At the DFT-PBEsol level, Pb2MgSe3 [P-3m1] (-1.2% (0001) biaxial strain) shows a strain energy of 1.984 meV atom⁻¹ and a ⟨σ_∥⟩ (tension positive) of -1.018 GPa.

According to DFT-r2SCAN, Sn4CuAu2 [C2/m] ((010) in-plane biaxial strain of +4.5%, no out-of-plane cell relaxation) (remark: doubtful) has a strain energy of 39.08 meV atom⁻¹.

At the rigid-ion Morse (force field) level, 2H-CuScO2 [P6_3/mmc] (-1% [0001] uniaxial strain) shows a strain energy of 1.911 meV atom⁻¹ and a uniaxial stress (tension positive) of -4.832 GPa.

At the PET-OMAD-S (machine-learned potential) level, fluorite-type Sn2Pt (+1.2% (110) biaxial strain) shows a strain energy of 1.084 meV atom⁻¹ and a ⟨σ_∥⟩ (tension positive) of 0.736 GPa.

According to optB86b-vdW, SbS2 [C2/m] (+1% (001) biaxial strain) has a strain energy of 1.176 meV atom⁻¹ and a ⟨σ_∥⟩ (tension positive) of 0.848 GPa.

At the PET-OMat-S (machine-learned potential) level, delafossite AlCuO2 [R-3m] (-0.8% [11-20] uniaxial strain) shows a strain energy of 0.531 meV atom⁻¹ and a uniaxial stress (tension positive) of -2.105 GPa.

According to PET-MAD-S 1.6+D3(BJ) (machine-learned potential), SbNbO4 [Cmc2_1] (+1.6% (001) biaxial strain) has a strain energy of 4.715 meV atom⁻¹ and a ⟨σ_∥⟩ (tension positive) of 3.416 GPa.

According to PET-OMat-S (machine-learned potential), 2H-AlP ((0001) in-plane biaxial strain of +1.6%, no out-of-plane cell relaxation) has a strain energy of 6.690 meV atom⁻¹ and a ⟨σ_∥⟩ (tension positive) of 3.087 GPa.

At the DFT-PBEsol level, GaScN2 [P2/m] (-1.2% (100) biaxial strain) shows a strain energy of 4.261 meV atom⁻¹ and a ⟨σ_∥⟩ (tension positive) of -5.614 GPa.

According to EAM (force field), NiAl3 [Pmmm] (+0.8% biaxial strain in the (001) plane) has a strain energy of 0.745 meV atom⁻¹ and a ⟨σ_∥⟩ (tension positive) of 1.093 GPa.

According to PET-MAD-S 1.6 (machine-learned potential), MoW3O12 [I4mm] ((110) in-plane biaxial strain of +2%, no out-of-plane cell relaxation) has a strain energy of 8.879 meV atom⁻¹ and a ⟨σ_∥⟩ (tension positive) of 4.867 GPa.

According to DFT (LDA), BiIn2SbSe4 [P2/m] (+1.6% (001) biaxial strain) has a strain energy of 3.002 meV atom⁻¹ and a ⟨σ_∥⟩ (tension positive) of 1.151 GPa.

According to r²SCAN+D3(BJ)-ATM, Zn2Ge2P2SbAs [P1] (+0.8% biaxial strain in the (001) plane) has a strain energy of 1.017 meV atom⁻¹ and a ⟨σ_∥⟩ (tension positive) of 0.908 GPa.

At the DFT-PBEsol level, H-type La2Si2O7 (+1.5% [010] uniaxial strain) shows a strain energy of 1.251 meV atom⁻¹ and a uniaxial stress (tension positive) of 2.043 GPa.

According to CHGNet 0.3.0 (machine-learned potential), tetragonal TiBaO3 [P4mm] (+1.2% [110] uniaxial strain) has a strain energy of 1.206 meV atom⁻¹ and a uniaxial stress (tension positive) of 2.505 GPa.

According to PET-OMAD-S (machine-learned potential), In2AlPdRh2Zr3 [Amm2] (+1% (001) biaxial strain) has a strain energy of 1.910 meV atom⁻¹ and a ⟨σ_∥⟩ (tension positive) of 1.675 GPa.

According to HISS, InGa2AsSb2 [P3m1] (-3% biaxial strain in the (10-10) plane) has a strain energy of 20.04 meV atom⁻¹ and a ⟨σ_∥⟩ (tension positive) of -3.887 GPa.

At the PET-MAD-S 1.6+D3(BJ) (machine-learned potential) level, brookite TiO2 [Pbca] (-0.75% [100] uniaxial strain) shows a strain energy of 0.346 meV atom⁻¹ and a uniaxial stress (tension positive) of -1.373 GPa.

At the MACE-MPA-0 (machine-learned potential) level, In7P3As3Sb [Imm2] (shear strain of +2.25% between the [100] and [001] directions) shows a strain energy of 1.435 meV atom⁻¹ and a σ_shear of 0.702 GPa.

At the GFN1-xTB (tight binding) level, 2H-WS2 (-1% (0001) biaxial strain) (remark: doubtful: it relaxed to a cell whose proportions differ from the given one's by over 8%) shows a strain energy of 2.601 meV atom⁻¹ and a ⟨σ_∥⟩ (tension positive) of -2.466 GPa.

According to GFN1-xTB (tight binding), SnSi2Ge3 [I-4m2] (+2% uniaxial strain along [001]) has a strain energy of 1.906 meV atom⁻¹ and a uniaxial stress (tension positive) of 1.270 GPa.

At the PET-OMat-S (machine-learned potential) level, rock-salt SrO [Fm-3m] (+1.5% [001] uniaxial strain) shows a strain energy of 1.524 meV atom⁻¹ and a uniaxial stress (tension positive) of 1.833 GPa.

According to r²SCAN-L, SnCdMgS3 [P3m1] ((11-20) in-plane biaxial strain of +1%, no out-of-plane cell relaxation) has a strain energy of 1.649 meV atom⁻¹ and a ⟨σ_∥⟩ (tension positive) of 1.580 GPa.

According to DFT-r2SCAN, Mg4SSe3 [Pm-3m] (+1.6% uniaxial strain along [110], other dimensions held) has a strain energy of 2.024 meV atom⁻¹ and a uniaxial stress (tension positive) of 2.079 GPa.

According to PET-OMat-S (machine-learned potential), Hf3ZrFe4 [P4/mmm] (+1.12% shear strain between [110] and [001]) has a strain energy of 0.383 meV atom⁻¹ and a σ_shear of 0.698 GPa.

At the DFT-PBEsol level, Ga7P5Sb2 [R3m] (+1.5% biaxial strain in the (10-10) plane) shows a strain energy of 3.791 meV atom⁻¹ and a ⟨σ_∥⟩ (tension positive) of 2.026 GPa.

According to DFT-r2SCAN, Ba2CN2Br2 [C2/m] (-1.5% (001) biaxial strain) has a strain energy of 1.686 meV atom⁻¹ and a ⟨σ_∥⟩ (tension positive) of -0.678 GPa.

At the DFT-r2SCAN level, Hg3MgSe3Te [P3m1] (+3% (11-20) biaxial strain) shows a strain energy of 10.96 meV atom⁻¹ and a ⟨σ_∥⟩ (tension positive) of 2.006 GPa.

According to PET-MAD-S 1.6 (machine-learned potential), face-centered cubic Pd ((111) in-plane biaxial strain of +1.5%, no out-of-plane cell relaxation) has a strain energy of 7.542 meV atom⁻¹ and a ⟨σ_∥⟩ (tension positive) of 5.160 GPa.

According to MACE-MPA-0 (machine-learned potential), ZrPd2NiSi4 [Pm] (+2.25% biaxial strain in the (100) plane) has a strain energy of 9.479 meV atom⁻¹ and a ⟨σ_∥⟩ (tension positive) of 4.507 GPa.

According to DFT-PBEsol, cubic CaSiO3 perovskite [Pm-3m] (-1% uniaxial strain along [001]) has a strain energy of 0.903 meV atom⁻¹ and a uniaxial stress (tension positive) of -2.980 GPa.

According to PET-OMat-S+D3(BJ) (machine-learned potential), BeNaKGeCl6 [R3] (-2% (0001) biaxial strain) has a strain energy of 1.446 meV atom⁻¹ and a ⟨σ_∥⟩ (tension positive) of -0.436 GPa.